First-principles data

With r2SCAN meta-GGA, we obtain for Rb<sub>2</sub>In<sub>2</sub>As<sub>2</sub>O [C2/m] an electronic permittivity by r2SCAN of 6.47.

Calculations on K<sub>3</sub>Ta<sub>3</sub>O<sub>6</sub>(BO<sub>3</sub>)<sub>2</sub> [P-62m] with r2SCAN meta-GGA yield an electronic permittivity by r2SCAN of 3.87.